DFT results

AgScPuS4 (space group Imma) was studied in r²SCAN, where its cell volume V equals 659.7 Å³, its number of atoms in the cell equals 28 and its volume per atom equals 23.56 Å³.
CaLiSb (space group I4/mmm) was studied in PET-OMAD-S (machine-learned potential), where its cell volume V equals 301.9 Å³ and its number of formula units Z equals 4.
Within GGA-PBE, Cs2ZnSn3Se8 (space group P212121) (remark: it relaxed far from the starting structure) is found to have a cell volume V (56 atoms) of 2059 Å³ and a volume per atom of 36.76 Å³.
Within r²SCAN+rVV10, wurtzite magnesium telluride is found to have a cell volume V (4 atoms) of 133.7 Å³ and a volume per atom of 33.42 Å³.